| crystal | space group | theory | remark | result |
|---|---|---|---|---|
| SrAlTaO5 | Cmme | HSE06 | - | volume of the conventional unit cell 499.5 Å³; number of formula units Z 4 |
| Pb3Si2C | I-4m2 | LDA | - | volume of the conventional unit cell 299.8 Å³; number of atoms in the cell 12 |
| Ni8PdAu3 | P-6m2 | PET-OMat-S (machine-learned potential) | - | volume of the conventional unit cell 159.2 Å³; number of atoms in the cell 12; volume per atom 13.27 Å³ |
| Ni3S2 | R-3c | r²SCAN | - | volume of the conventional unit cell (hexagonal axes, 30 atoms) 388.5 Å³ |
| CrSbO4 | Cmmm | LDA | - | volume of the conventional unit cell (Z = 2) 128.6 Å³ |
| MgCdTe2 | P-4m2 | LAK | - | volume of the conventional unit cell 143.9 Å³; number of atoms in the cell 4 |
| A15 Nb3Rh | - | mBEEF | - | volume of the conventional unit cell (Z = 2) 133.6 Å³ |
| Cs4Sn3PbBr12 | Im-3m | r²SCAN | - | volume of the conventional unit cell 1606 Å³; number of formula units Z 2; volume per atom 40.15 Å³ |
| hcp Pd | P63/mmc | PBEsol | - | volume of the conventional unit cell 29.18 Å³; number of atoms in the cell 2 |
| neodymium monosulfide (NdS) | Fm-3m | PBEsol+U | - | volume of the conventional unit cell 182.4 Å³; number of atoms in the cell 8 |
| CuFeO(PO4) | C2/c | PBEsol | - | volume of the conventional unit cell (Z = 4) 350.1 Å³ |
| Bi4PO4Cl | C2/m | PBE+D3 | - | volume of the conventional unit cell 388.3 Å³; number of atoms in the cell 20; volume per atom 19.42 Å³ |
| HfSn3O8 | P-4m2 | optB88-vdW | - | volume of the conventional unit cell (12 atoms) 171.1 Å³ |
| LaIr3 | R-3m | r²SCAN | - | volume of the conventional unit cell (hexagonal axes) 669.5 Å³; number of formula units Z 9 |
| Y3RuNi2 | P4/mmm | optB88-vdW | - | volume of the conventional unit cell (Z = 1) 115.8 Å³ |
| Fr2H2Po | C2/c | r²SCAN+rVV10 | - | volume of the conventional unit cell 760.8 Å³; number of formula units Z 4; volume per atom 38.04 Å³ |
| CdZn3Te4 | Cm | CHGNet 0.3.0+D3(BJ) (machine-learned potential) | - | volume of the conventional unit cell 476.6 Å³; number of formula units Z 2 |
| Mo3Ni | Pm-3n | LDA | - | volume of the conventional unit cell 110.7 Å³; number of formula units Z 2; volume per atom 13.84 Å³ |
| InScN2 | P3m1 | PBEsol | - | volume of the conventional unit cell 59.12 Å³; number of formula units Z 1; volume per atom 14.78 Å³ |
| TaPd | P4/nmm | PET-MAD-S 1.6 (machine-learned potential) | - | volume of the conventional unit cell (Z = 2) 65.48 Å³ |
| TlAgSe2 | Pna21 | r²SCAN+rVV10 | - | volume of the conventional unit cell 459.7 Å³; number of atoms in the cell 16 |
| Fe4PdPtNi10 | P2/m | MACE-MPA-0 (machine-learned potential) | - | volume of the conventional unit cell 189.3 Å³; number of formula units Z 1 |
| Ta9B4C7 | R-3m | r²SCAN | - | volume of the conventional unit cell (hexagonal axes, Z = 3) 630.6 Å³; volume per atom 10.51 Å³ |
| MgSn4S5 | I4/m | MACE-MPA-0 (machine-learned potential) | - | volume of the conventional unit cell 485.4 Å³; number of formula units Z 2 |
| La2NiIrO6 | P21/c | r²SCAN+U | - | volume of the conventional unit cell 248.8 Å³; number of atoms in the cell 20 |
| V8WGe | C2/m | r²SCAN | - | volume of the conventional unit cell 544.8 Å³; number of formula units Z 4; volume per atom 13.62 Å³ |
| ZnInPS | R3m | N12 | - | volume of the conventional unit cell (hexagonal axes, Z = 3) 268.5 Å³ |
| Ba3ZrTi2O9 | Pmm2 | r²SCAN | - | volume of the conventional unit cell 205.2 Å³; number of atoms in the cell 15 |
| HfSnO4 | P2_12_12 | PET-OMat-S (machine-learned potential) | - | volume of the conventional unit cell 148.7 Å³; number of formula units Z 2 |
| BaSrTi2O6 | Pmm2 | rigid-ion Morse (force field) | doubtful | volume of the conventional unit cell (10 atoms) 124.5 Å³ |
| MgPd5Bi | P4/mmm | r²SCAN | - | volume of the conventional unit cell (7 atoms) 122.1 Å³ |
| VWMoMn | P4_2/mmc | OFR2 | - | volume of the conventional unit cell 109.5 Å³; number of formula units Z 2 |